DFT results

Formula & Symmetry & Case & Method & Remark & Result \\
\hline
Yb2Sn2O7 & Fd-3m & at 600 K & r2SCAN & - & wavenumber below which modes carry 50% of the heat in a polycrystal with 100 nm grains 55 cm⁻¹; wavenumber below which modes carry 90% of the heat in a polycrystal with 100 nm grains 333 cm⁻¹ \\
cubic ZrC(100) on top of orthorhombic Si2CN4(100) & - & - & r2SCAN+rVV10 & this method failed a lab check: work of separation & interfacial work of separation 1.95 J/m² \\